formula & space group & case & method & remark & result \\
\hline
Mo3N2 & R-3c, rhombohedral & - & r²SCAN & - & average imaginary part of the interband relative permittivity (800–2500 nm) 52 \\
(11-20) HfMoN4Ti2 surface & P-3m1, trigonal & 4.4 Å thin film & HSE & - & computed E_gap 0.00 eV \\
wurtz-stannite AgCd2GaS4 & - & p-type carriers & HSE06 + SOC & - & absolute Seebeck coefficient S(T = 900 K) at doping level N = 1e+18 cm⁻³ 724 μV K⁻¹; absolute Seebeck coefficient S(T = 900 K) at doping level N = 1e+19 cm⁻³ 526 μV K⁻¹; absolute Seebeck coefficient S(T = 900 K) at doping level N = 1e+20 cm⁻³ 331 μV K⁻¹; absolute Seebeck coefficient S(T = 900 K) at doping level N = 1e+21 cm⁻³ 154 μV K⁻¹ \\
AgGdGe & P-62m, hexagonal & - & r²SCAN+D3 & - & formation enthalpy -0.70 eV/atom \\
Mg2MnCdSeTe3 & Pm & - & HSE & not the ground state & conduction-band effective mass 0.17 m_0 \\
1L-α-In2Se3 (tetrahedral In down) contacted by VN (100) & - & - & r²SCAN+rVV10 & - & unrelaxed interfacial cleavage energy 0.425 J/m^2; vertical distance between the monolayer and the surface 3.10 Å; work function Φ of the contact 3.80 eV; vacuum level (VL) shift due to the added sheet 1.58 eV \\
AlF6Li3 & Pna21, orthorhombic & substitutional Mg on the Al site & r²SCAN with HSE06 band edges & further charges may be stable & unpaired-spin count for q = 0 1; unpaired-spin count for q = -1 0.00 \\
KSnO3 & P4mm & - & HSE & - & near-Fermi-level density of states (DOS, window half-width ≈ 0.2 eV) 0.874 states/eV per atom \\
Ag3S8TiY3 & R-3m, rhombohedral & - & r²SCAN & - & in-plane (ab) electron effective mass 1.9 m_0; me*[001] 3.6 m_0 \\
Cs2F10OSb2 & P2/c, monoclinic & - & r²SCAN & - & Vzz at the Cs nucleus 3.34 ×10²¹ V/m²; electric field gradient asymmetry η at the cesium nucleus 0.95; unsigned quadrupole coupling constant (QCC) of Cs 0.277 MHz; highest-frequency Cs NQR line 0.054 MHz; Vzz at the Sb nucleus -6.23 ×10²¹ V/m²; electric field gradient asymmetry η at the antimony nucleus 0.48 \\
Cu4Hf3Zn2 & C2/m, monoclinic & - & r²SCAN & - & N(EF) with SOC 0.64 per eV per atom; cohesive energy including spin-orbit coupling 4.24 eV/atom \\
AsCuSe2 & Cm, monoclinic & - & HSE & - & computed E_gap 0.17 eV \\